First-principles data

FePt8Al2 (space group #12) by r2SCAN meta-GGA → minimum Pt–Al interatomic distance 2.54 Å, minimum Fe–Pt interatomic distance 2.60 Å